Simulation summary

At the r²SCAN+rVV10 level, Bi2BaSb (#123) shows a hull distance of 102 meV/atom, a cohesive energy (E_coh) of 3.08 eV per atom, a DOS at EF of 0.50 per eV per atom, a bare linear specific-heat coefficient γb of 4.72 mJ/(mol K²), a D_calc of 8.68 g/cm³ and a SOC-corrected formation energy of -0.572 eV per atom.

At the DFT (r2SCAN) level, Au10Ag2Ca (#69) shows a hull distance of 62 meV/atom, a cohesive energy (E_coh) of 3.41 eV per atom, a DOS at EF of 0.24 per eV per atom, a bare linear specific-heat coefficient γb of 7.3 mJ/(mol K²), a D_calc of 14.89 g/cm³ and a SOC-corrected formation energy of -0.172 eV per atom.

According to DFT (r2SCAN), Fe8ScY3 (#160) has a hull distance of 51 meV/atom, a cohesive energy (E_coh) of 4.48 eV per atom, a DOS at EF of 1.07 per eV per atom, a bare linear specific-heat coefficient γb of 30.2 mJ/(mol K²) and a D_calc of 6.52 g/cm³.

According to DFT (r2SCAN), Cu6MgY12 (#204) has a hull distance of 17 meV/atom, a cohesive energy (E_coh) of 4.07 eV per atom, a DOS at EF of 0.54 per eV per atom, a bare linear specific-heat coefficient γb of 24.3 mJ/(mol K²) and a D_calc of 5.00 g/cm³.

At the DFT (r2SCAN) level, Ag6CaBa2 (#191) shows a hull distance of 41 meV/atom, a cohesive energy (E_coh) of 2.84 eV per atom, a DOS at EF of 0.34 per eV per atom, a bare linear specific-heat coefficient γb of 7.20 mJ/(mol K²) and a D_calc of 6.40 g/cm³.

At the DFT (r2SCAN) level, AlNi2Hf2 (#127) shows a hull distance of 17 meV/atom, a cohesive energy (E_coh) of 5.71 eV per atom, a DOS at EF of 0.58 per eV per atom, a bare linear specific-heat coefficient γb of 6.80 mJ/(mol K²), a D_calc of 10.54 g/cm³ and a SOC-corrected formation energy of -0.592 eV per atom.

According to DFT (r2SCAN), MnFe4B2P (I4/mcm) has a hull distance of 38 meV/atom, a cohesive energy (E_coh) of 5.03 eV per atom, a DOS at EF of 0.58 per eV per atom, a bare linear specific-heat coefficient γb of 10.88 mJ/(mol K²) and a D_calc of 7.05 g/cm³.

At the DFT (r2SCAN) level, RuInSr2O6 (#14) shows a phonon entropy at 50 K of 16 J/(mol K), a phonon entropy at 100 K of 61 J/(mol K), a phonon entropy at 200 K of 153 J/(mol K), a phonon entropy at 298 K of 228 J/(mol K), a phonon entropy at 600 K of 383 J/(mol K) and a phonon entropy at 1000 K of 506 J/(mol K).

According to PBEsol+DMFT, LaPd4Ga (Cmmm) has a coefficient of the T-linear term in the electronic heat capacity of 4.182 mJ/(mol K²).

At the DFT (r2SCAN) level, Cr8Ga3CuSe16 (#115) shows a hull distance of 16 meV/atom, a cohesive energy (E_coh) of 3.66 eV per atom, a DOS at EF of 0.24 per eV per atom, a bare linear specific-heat coefficient γb of 16.0 mJ/(mol K²) and a D_calc of 5.48 g/cm³.

At the DFT (r2SCAN) level, Mg2Zn3Ga8 (C2/m) shows a hull distance of 81 meV/atom, a cohesive energy (E_coh) of 2.35 eV per atom, a DOS at EF of 0.25 per eV per atom, a bare linear specific-heat coefficient γb of 7.5 mJ/(mol K²) and a D_calc of 5.56 g/cm³.

According to DFT (r2SCAN), AlIr6Sc5 (#71) has a hull distance of 17 meV/atom, a cohesive energy (E_coh) of 6.64 eV per atom, a DOS at EF of 0.10 per eV per atom, a bare linear specific-heat coefficient γb of 3.0 mJ/(mol K²), a D_calc of 12.14 g/cm³ and a SOC-corrected formation energy of -1.076 eV per atom.

According to DFT (r2SCAN), RhNa3H6 (#62) has a molar heat capacity at constant volume at 50 K of 34 J/(mol K), a molar heat capacity at constant volume at 100 K of 74 J/(mol K), a molar heat capacity at constant volume at 200 K of 112 J/(mol K), a molar heat capacity at constant volume at 298 K of 139 J/(mol K), a molar heat capacity at constant volume at 600 K of 190 J/(mol K) and a molar heat capacity at constant volume at 1000 K of 220 J/(mol K).

At the DFT (r2SCAN) level, Ti3C2O (C2/m) shows a hull distance of 0.0 meV/atom, a cohesive energy (E_coh) of 7.02 eV per atom, a DOS at EF of 0.36 per eV per atom, a bare linear specific-heat coefficient γb of 5.10 mJ/(mol K²) and a D_calc of 5.07 g/cm³.

At the DFT (r2SCAN) level, Rh4RuCr3 (#139) shows a cohesive energy (E_coh) of 4.94 eV per atom, a DOS at EF of 0.75 per eV per atom, a bare linear specific-heat coefficient γb of 14.16 mJ/(mol K²) and a D_calc of 10.21 g/cm³.

According to DFT (r2SCAN), HfZn2O4 (#12) has a molar heat capacity at constant volume at 50 K of 26.6 J/(mol K), a molar heat capacity at constant volume at 100 K of 63.0 J/(mol K), a molar heat capacity at constant volume at 200 K of 112.0 J/(mol K), a molar heat capacity at constant volume at 298 K of 137.9 J/(mol K), a molar heat capacity at constant volume at 600 K of 163.1 J/(mol K) and a molar heat capacity at constant volume at 1000 K of 170.1 J/(mol K).

At the PBEsol+DMFT level, the (110) surface of ScNi2Al (Fm-3m) (4.2 Å film) shows a coefficient of the T-linear term in the electronic heat capacity of 6.784 mJ/(mol K²).

At the DFT (r2SCAN) level, Al12GaY4 (#229) shows a hull distance of 75 meV/atom, a cohesive energy (E_coh) of 4.05 eV per atom, a DOS at EF of 0.38 per eV per atom, a bare linear specific-heat coefficient γb of 15.1 mJ/(mol K²) and a D_calc of 3.76 g/cm³.

At the PBEsol+DMFT level, VTiS2Se2 (#187) shows a coefficient of the T-linear term in the electronic heat capacity of 19.422 mJ/(mol K²).

At the DFT (r2SCAN) level, Pd3CaSi2 (#191) shows a hull distance of 63 meV/atom, a cohesive energy (E_coh) of 4.70 eV per atom, a DOS at EF of 0.45 per eV per atom, a bare linear specific-heat coefficient γb of 6.36 mJ/(mol K²) and a D_calc of 6.75 g/cm³.

According to PBEsol+DMFT, Au4Ni3 (Cm) has a coefficient of the T-linear term in the electronic heat capacity of 38.087 mJ/(mol K²).

According to PBEsol+DMFT, Ti3GeO (Pm-3m) has a coefficient of the T-linear term in the electronic heat capacity of 31.320 mJ/(mol K²).

At the PBEsol+DMFT level, a sheet of VSnS2Se2 (P2/m) (2 layers) (remark: doubtful: the cells may differ in a second way, such as a distortion that only some of them made, so their differences needn't come from the stated change) shows a coefficient of the T-linear term in the electronic heat capacity of 13.014 mJ/(mol K²).

According to DFT (r2SCAN), RhNi3Si8 (#221) has a coefficient of linear expansion at room temperature averaged over the three principal axes of 8.790 ppm/°C, a Grüneisen γ(300 K) of 1.701, a constant-pressure heat capacity at room temperature of 260.2 J/(mol K) and a S(298.15 K) of 252.6 J/(mol K).

At the DFT (r2SCAN) level, FeNi6Ag (P4/mmm) shows a hull distance of 134 meV/atom, a cohesive energy (E_coh) of 4.36 eV per atom, a DOS at EF of 0.76 per eV per atom, a bare linear specific-heat coefficient γb of 14.40 mJ/(mol K²) and a D_calc of 9.33 g/cm³.

According to r²SCAN with the coupling to phonons, cubic Laves phase Mg2La (spin-orbit: if heavy) has a Sommerfeld constant from r2SCAN with any spin-orbit coupling correction included of 8.03 mJ/(mol K²). In experiments on it, the Sommerfeld coefficient is 12.69 mJ/(mol K²).

At the PBEsol+DMFT level, cubic perovskite BaMoO3 (Pm-3m) (-3% uniaxial strain along [111]) shows a coefficient of the T-linear term in the electronic heat capacity of 8.015 mJ/(mol K²).

At the DFT (r2SCAN) level, Zn2Ru2CaC (#123) shows a hull distance of 0.0 meV/atom, a cohesive energy (E_coh) of 4.40 eV per atom, a DOS at EF of 0.46 per eV per atom, a bare linear specific-heat coefficient γb of 6.54 mJ/(mol K²) and a D_calc of 6.99 g/cm³.

According to DFT (r2SCAN), Sn3Ca4Sr3N2 (#65) has a hull distance of 11 meV/atom, a cohesive energy (E_coh) of 3.64 eV per atom, a DOS at EF of 0.11 per eV per atom, a bare linear specific-heat coefficient γb of 3.2 mJ/(mol K²), a D_calc of 4.27 g/cm³ and a SOC-corrected formation energy of -0.882 eV per atom.

According to PBEsol+DMFT, Ru2FeCrTa2 (#12) has a coefficient of the T-linear term in the electronic heat capacity of 22.254 mJ/(mol K²).

At the r²SCAN+rVV10 level, amorphous aluminum strontium oxide (Sr/(Al+Sr) = 0.25) (remark: a learned potential made the glass) shows a vibrational entropy S_vib at room temperature of 2.01 k_B per atom and a phonon zero-point energy of 82.0 meV/atom.

At the PBEsol+DMFT level, Mo2Si (#139) shows a coefficient of the T-linear term in the electronic heat capacity of 4.731 mJ/(mol K²).